Ca2 Ir1 O6 Sr1 in P21/c, No. 14 / r²SCAN / pressure coefficient of the band gap dE_g/dP -8.6 meV/GPa / theoretical band gap volume deformation potential 0.92 eV / theoretical derivative of the smallest direct gap with respect to ln V 0.92 eV / d ln M/d ln V 0.09 / B 107 GPa